DFT results

Calculations on triclinic C28H37N3O9 [P1] with r²SCAN+rVV10 yield a me* of 8.60 m₀.
With DFT (r2SCAN), we obtain for monoclinic Cs4Pu3Si4O17 [C2/m] a mh* (∥ c) of 1.4 m₀.
With r²SCAN+rVV10, we obtain for NH4BAsO4F [Cc] (remark: without LO-TO splitting) a highest-frequency Γ mode without LO–TO splitting of 3496 cm-1.
With r²SCAN+rVV10, we obtain for BaCuTaSe4 [P21/m] an average partial charge on barium by Bader partitioning of 1.54 e, an average partial charge on copper by Bader partitioning of 0.32 e, an average partial charge on tantalum by Bader partitioning of 1.75 e and an average partial charge on selenium by Bader partitioning of -0.90 e.
With DFT (r2SCAN), we obtain for a (11-1)-oriented monoclinic YNi2B2 surface [C2/c] (Y termination above Ni) an Y surface-atom displacement along the outward normal, referenced to the slab center of -0.12 Å.
Calculations on rhombohedral Zn4S3Te [R3m] (under uniaxial strain of -4.5% in the [0001] direction, other dimensions fixed) with DFT (PBEsol) yield a lowest optical-branch frequency at the BZ center (negative for an imaginary mode) of 34.30 cm-1.
Calculations on Ti at the Ta position in half-Heusler TaCoSn [F-43m] (1/8 substitution) with PET-OMat-S+D3(BJ) (machine-learned potential) yield a ΔE_sub of -0.6 eV.
Calculations on tetragonal Mg30SnVO32 [P4/mmm] with r²SCAN+U yield a modulus of the V atomic spin moment with SO coupling of 2.23 μ_B and a total spin magnetization with SOC of 3.00 μB per formula unit.
Calculations on Mg2BiS [R-3m] with DFT (r2SCAN) yield an E_f of -0.9 eV atom⁻¹.
With DFT (r2SCAN), we obtain for orthorhombic YAuGa4 [Cmcm] a mean Y Bader volume of 16.4 Å^3, a mean Au Bader volume of 23.8 Å^3 and a mean Ga Bader volume of 18.3 Å^3.
Calculations on monoclinic LaMnTeO6 [C2/c] with r²SCAN+U yield a me* of 3.60 m₀.
With r²SCAN+rVV10 with dielectric-dependent hybrid r²SCAN band edges, we obtain for tetragonal AlInP2(001) [zincblende (100)] grown on cubic ZnSe(100), fit 2 (remark: not checked against measurements) a valence-band edge of AlInP2 above that of ZnSe of 0.07 eV and a conduction-band edge of AlInP2 above that of ZnSe of -0.31 eV.
With the Bethe-Salpeter equation for an X-ray absorption spectrum (on r²SCAN's bands), we obtain for NdMoBO6 [P21/c] (element: O, site: O6) (remark: at one of O's 6 sites) a BSE absorption cross-section at the first O K-edge peak of 2.36 Mb.
With DFT (LDA), we obtain for A15 W (remark: doubtful) a DOS within ~0.2 eV of EF of 0.481 states/eV per atom.
Calculations on Ge at the Si position in hexagonal Zr5Si3N [P6_3/mcm] (1/12 substitution) with hybrid DFT (HSE06) yield a ΔE_sub of 0.0 eV.
With DFT (r2SCAN), we obtain for tetragonal LaCoGe [P4/nmm] (lattice fixed to that of LaCoSi) a magnetic moment per atom of 0.1 Bohr magnetons per atom.